DFT results

Task: estimate the r2SCAN result for PtAl5 (space group No. 140).
Answer: energy of formation -0.45 eV/atom

Q: What does r2SCAN give for KNaAl2O(AsO4)2 (space group No. 62)?
A: The bulk over shear modulus is 1.68, the longitudinal sound speed is 6.01 km/s, the transverse sound speed is 3.46 km/s, the mean sound speed is 3.85 km/s, the Debye temperature is 489 K and the minimum lattice thermal conductivity is 1.3 W/(m K).

Task: estimate the PET-MAD-S 1.6 (machine-learned potential) result for Fr2K2OI2 (space group No. 139).
Answer: lowest optical phonon at the zone centre (negative if imaginary) 23.11 cm⁻¹

Task: estimate the r2SCAN result for BiRuO4 (space group P21/c).
Answer: density 8.21 g/cm³, energy above competing phases -19 meV/atom and cohesive energy 4.52 eV/atom